Computed values

TiNb3O6 (space group R-3) by HSE06 -> calculated least direct gap 1.53 eV
Mo₄U₂Na₆O₂₁ (space group P1̄) by r2SCAN -> calculated least direct gap 2.49 eV, calculated band gap with spin-orbit coupling 2.11 eV